Calculated properties

Cu₂HgGeSeS₃ (space group Cm), N substituting for Se (N_{Se}) by DD-RSH-CAM → (0/-1) CTL above the VBM 0.87 eV, (0/-1) CTL below the CBM 0.39 eV
ScAs (100) (Fm3̄m)/LaSeF (101̄0) (P6₃/mmc) by r2SCAN+rVV10 → shortest distance across the interface 1.98 angstrom, interface dipole barrier 0.63 eV